Calculated properties

Formula & Symmetry & Functional & ρ [g cm⁻³] & Energy relative to competing phases [meV atom⁻¹] \\
\hline
Li2FeF4 & P21/c & r²SCAN+U & 3.00 & 50 \\